BAsSe4 (I-4, tetragonal) by r²SCAN+rVV10 -> unit cell volume (12 atoms) 286.0 Å³, volume per atom 23.83 Å³